YAg (Cmcm)
functional: r²SCAN
E above hull: 25 meV atom⁻¹
cohesive energy Ec: 3.79 eV atom⁻¹
DOS at the Fermi level: 0.88 per eV per atom
bare Sommerfeld coefficient: 4.16 mJ/(mol K²)
volumetric mass density: 6.63 g/cm3

BaAcAg4 (#191)
functional: r²SCAN
E above hull: 2 meV atom⁻¹
cohesive energy Ec: 3.14 eV atom⁻¹
DOS at the Fermi level: 0.62 per eV per atom
bare Sommerfeld coefficient: 8.82 mJ/(mol K²)
volumetric mass density: 7.71 g/cm3
formation energy per atom including spin-orbit coupling: -0.304 eV atom⁻¹

La2Ir4AgGe3 (#115)
functional: r²SCAN
E above hull: 88 meV atom⁻¹
cohesive energy Ec: 5.78 eV atom⁻¹
DOS at the Fermi level: 0.48 per eV per atom
bare Sommerfeld coefficient: 11.2 mJ/(mol K²)
volumetric mass density: 11.96 g/cm3
formation energy per atom including spin-orbit coupling: -0.679 eV atom⁻¹

PtAuIn2 (#164)
functional: r²SCAN
E above hull: 0.0 meV atom⁻¹
cohesive energy Ec: 3.95 eV atom⁻¹
DOS at the Fermi level: 0.36 per eV per atom
bare Sommerfeld coefficient: 3.40 mJ/(mol K²)
volumetric mass density: 12.07 g/cm3
formation energy per atom including spin-orbit coupling: -0.465 eV atom⁻¹

ZrRhPdSn (#216)
functional: r²SCAN
E above hull: 68 meV atom⁻¹
cohesive energy Ec: 5.38 eV atom⁻¹
DOS at the Fermi level: 0.63 per eV per atom
bare Sommerfeld coefficient: 5.96 mJ/(mol K²)
volumetric mass density: 9.95 g/cm3
formation energy per atom including spin-orbit coupling: -0.751 eV atom⁻¹

Ca3Pt4Zn4 (#71)
functional: r²SCAN
E above hull: 35 meV atom⁻¹
cohesive energy Ec: 3.97 eV atom⁻¹
DOS at the Fermi level: 0.37 per eV per atom
bare Sommerfeld coefficient: 9.7 mJ/(mol K²)
volumetric mass density: 9.24 g/cm3
formation energy per atom including spin-orbit coupling: -0.765 eV atom⁻¹

Ba5In (#12)
functional: r²SCAN
E above hull: 24 meV atom⁻¹
cohesive energy Ec: 2.31 eV atom⁻¹
DOS at the Fermi level: 0.89 per eV per atom
bare Sommerfeld coefficient: 12.60 mJ/(mol K²)
volumetric mass density: 3.88 g/cm3

Mn2Pt9Bi (P4/mmm)
functional: r²SCAN
E above hull: 46 meV atom⁻¹
cohesive energy Ec: 5.34 eV atom⁻¹
DOS at the Fermi level: 0.64 per eV per atom
bare Sommerfeld coefficient: 18.0 mJ/(mol K²)
volumetric mass density: 18.09 g/cm3
formation energy per atom including spin-orbit coupling: -0.297 eV atom⁻¹

Zr2FeGa3 (#8)
functional: r²SCAN
E above hull: 78 meV atom⁻¹
cohesive energy Ec: 4.59 eV atom⁻¹
DOS at the Fermi level: 0.39 per eV per atom
bare Sommerfeld coefficient: 5.52 mJ/(mol K²)
volumetric mass density: 7.26 g/cm3

NiCuGa (Cm)
functional: r²SCAN
E above hull: 43 meV atom⁻¹
cohesive energy Ec: 4.02 eV atom⁻¹
DOS at the Fermi level: 0.41 per eV per atom
bare Sommerfeld coefficient: 2.94 mJ/(mol K²)
volumetric mass density: 8.98 g/cm3

Y4SiTeS2 (#10)
functional: r²SCAN
E above hull: 62 meV atom⁻¹
cohesive energy Ec: 5.43 eV atom⁻¹
DOS at the Fermi level: 0.32 per eV per atom
bare Sommerfeld coefficient: 6.00 mJ/(mol K²)
volumetric mass density: 4.92 g/cm3
formation energy per atom including spin-orbit coupling: -1.761 eV atom⁻¹

Pt3In2Sb (#63)
functional: r²SCAN
E above hull: 0.0 meV atom⁻¹
cohesive energy Ec: 4.67 eV atom⁻¹
DOS at the Fermi level: 0.37 per eV per atom
bare Sommerfeld coefficient: 5.28 mJ/(mol K²)
volumetric mass density: 12.74 g/cm3
formation energy per atom including spin-orbit coupling: -0.570 eV atom⁻¹

Pd9CuGa2 (#123)
functional: r²SCAN
E above hull: 63 meV atom⁻¹
cohesive energy Ec: 4.18 eV atom⁻¹
DOS at the Fermi level: 0.95 per eV per atom
bare Sommerfeld coefficient: 26.9 mJ/(mol K²)
volumetric mass density: 11.09 g/cm3

La3Rh4Sn2 (#12)
functional: r²SCAN
E above hull: 53 meV atom⁻¹
cohesive energy Ec: 5.27 eV atom⁻¹
DOS at the Fermi level: 0.51 per eV per atom
bare Sommerfeld coefficient: 10.89 mJ/(mol K²)
volumetric mass density: 8.62 g/cm3
formation energy per atom including spin-orbit coupling: -0.815 eV atom⁻¹

Pd4InSi (#62)
functional: r²SCAN
E above hull: 13 meV atom⁻¹
cohesive energy Ec: 4.53 eV atom⁻¹
DOS at the Fermi level: 0.31 per eV per atom
bare Sommerfeld coefficient: 4.38 mJ/(mol K²)
volumetric mass density: 10.04 g/cm3

MnCoB2 (#31)
functional: r²SCAN
E above hull: 43 meV atom⁻¹
cohesive energy Ec: 5.42 eV atom⁻¹
DOS at the Fermi level: 0.27 per eV per atom
bare Sommerfeld coefficient: 2.60 mJ/(mol K²)
volumetric mass density: 7.02 g/cm3

La4Sn2Bi (I-42d)
functional: r²SCAN
E above hull: 3 meV atom⁻¹
cohesive energy Ec: 4.50 eV atom⁻¹
DOS at the Fermi level: 0.81 per eV per atom
bare Sommerfeld coefficient: 13.37 mJ/(mol K²)
volumetric mass density: 6.94 g/cm3
formation energy per atom including spin-orbit coupling: -0.995 eV atom⁻¹

Ba6AgP2 (#162)
functional: r2SCAN+rVV10
E above hull: 64 meV atom⁻¹
cohesive energy Ec: 3.32 eV atom⁻¹
DOS at the Fermi level: 0.57 per eV per atom
bare Sommerfeld coefficient: 12.06 mJ/(mol K²)
volumetric mass density: 3.84 g/cm3

CuBi2 (C2/m)
functional: r2SCAN+rVV10
E above hull: 137 meV atom⁻¹
cohesive energy Ec: 2.94 eV atom⁻¹
DOS at the Fermi level: 0.39 per eV per atom
bare Sommerfeld coefficient: 2.79 mJ/(mol K²)
volumetric mass density: 10.82 g/cm3
formation energy per atom including spin-orbit coupling: 0.160 eV atom⁻¹

YbCN3H3 (#176)
functional: r²SCAN
E above hull: 69 meV atom⁻¹
cohesive energy Ec: 4.46 eV atom⁻¹
DOS at the Fermi level: 0.22 per eV per atom
bare Sommerfeld coefficient: 4.16 mJ/(mol K²)
volumetric mass density: 4.74 g/cm3
formation energy per atom including spin-orbit coupling: -0.577 eV atom⁻¹

Ba2Pd4InGe (#164)
functional: r²SCAN
E above hull: 63 meV atom⁻¹
cohesive energy Ec: 4.01 eV atom⁻¹
DOS at the Fermi level: 0.51 per eV per atom
bare Sommerfeld coefficient: 9.68 mJ/(mol K²)
volumetric mass density: 7.42 g/cm3

SnNb3Se6 (#193)
functional: r²SCAN
E above hull: 0.0 meV atom⁻¹
cohesive energy Ec: 4.71 eV atom⁻¹
DOS at the Fermi level: 0.34 per eV per atom
bare Sommerfeld coefficient: 8.1 mJ/(mol K²)
volumetric mass density: 6.01 g/cm3
formation energy per atom including spin-orbit coupling: -0.932 eV atom⁻¹

HfTi4Nb2 (#166)
functional: r²SCAN
E above hull: 81 meV atom⁻¹
cohesive energy Ec: 5.35 eV atom⁻¹
DOS at the Fermi level: 1.13 per eV per atom
bare Sommerfeld coefficient: 18.62 mJ/(mol K²)
volumetric mass density: 7.17 g/cm3
formation energy per atom including spin-orbit coupling: 0.071 eV atom⁻¹

ZrV2Al4 (#139)
functional: r²SCAN
E above hull: 0.0 meV atom⁻¹
cohesive energy Ec: 4.67 eV atom⁻¹
DOS at the Fermi level: 0.26 per eV per atom
bare Sommerfeld coefficient: 4.20 mJ/(mol K²)
volumetric mass density: 4.46 g/cm3